Computed values

crystal & space group & method & unit-cell volume [Å³] & number of formula units Z & volume per atom [Å³] \\
\hline
CuAu-ordered Ga$_2$AsP & P$\bar{4}$m2 & LDA & 82.88 & 1 & 20.72 \\